Computed values

## sodium tungstate (Na2WO4) (space group No. 227)
GGA-PBEsol results
cell volume: 755.9 Å³
number of atoms in the cell: 56

## As1 Mg2 Rh1 (space group No. 194)
r²SCAN results
cell volume (8 atoms): 138.2 Å³

## Co6SiGe3 (space group Cm)
MACE-MPA-0 (machine-learned potential) results
cell volume: 251.4 Å³
number of formula units Z: 2

## YGe2 (space group P6/mmm)
r²SCAN results
cell volume: 64.49 Å³
number of atoms in the cell: 3

## Al12 Mo1 Ti2 W1 (space group No. 139)
GGA-PBEsol results
cell volume: 482.8 Å³
number of formula units Z: 2

## Hf1 Mn4 Ti1 (space group No. 160)
r²SCAN results
cell volume (hexagonal axes): 267.8 Å³
number of formula units Z: 3

## zirconium monosilicide (ZrSi) (space group No. 194)
PBE+D2 results
cell volume: 95.06 Å³
number of formula units Z: 2
volume per atom: 23.77 Å³

## Au2 Na1 Sb1 (space group No. 225)
r²SCAN results
cell volume (Z = 4): 324.8 Å³